Formula	Space group	Case	Method	Remark	Result
sphene (CaO5SiTi)	C2/c	La at the Ca position (LaCa)	r2SCAN with HSE06 band edges	further charges may be stable	zero phonon line (hole capture at charge 0) 3.93 eV; relaxation energy (hole capture at charge 0) 0.94 eV; mean phonon energy (hole capture at charge 0) 94 meV; lower bound on the Huang Rhys factor (hole capture at charge 0) 10.0; classical barrier to nonradiative capture (hole capture at charge 0) 2.39 eV; emission peak if radiative (hole capture at charge 0) 3.00 eV
Al7N8Sc	Cm	vacancy on the Al sublattice (VAl), site 2a at 0.51 0 0.01	DFT-HSE06	further charges may be stable	zero phonon line (electron capture at charge -2) 2.60 eV; relaxation energy (electron capture at charge -2) 0.65 eV; mean phonon energy (electron capture at charge -2) 76 meV; lower bound on the Huang Rhys factor (electron capture at charge -2) 8.5; classical barrier to nonradiative capture (electron capture at charge -2) 1.48 eV; emission peak if radiative (electron capture at charge -2) 1.95 eV
PaRbS3	Pm-3m	W at the Pa position (WPa)	r2SCAN+rVV10 with HSE06 band edges	-	zero phonon line (hole capture at charge -2) 1.12 eV; relaxation energy (hole capture at charge -2) 0.23 eV; mean phonon energy (hole capture at charge -2) 43 meV; lower bound on the Huang Rhys factor (hole capture at charge -2) 5.4; classical barrier to nonradiative capture (hole capture at charge -2) 0.86 eV; emission peak if radiative (hole capture at charge -2) 0.89 eV
O6Sb2W	P-1	antisite W on the Sb sublattice (WSb), site 2i at 0.38 0.92 0.33	r2SCAN with HSE06 band edges	further charges may be stable	zero phonon line (hole capture at charge +2) 2.05 eV; relaxation energy (hole capture at charge +2) 0.81 eV; mean phonon energy (hole capture at charge +2) 75 meV; lower bound on the Huang Rhys factor (hole capture at charge +2) 10.8; classical barrier to nonradiative capture (hole capture at charge +2) 0.47 eV; emission peak if radiative (hole capture at charge +2) 1.24 eV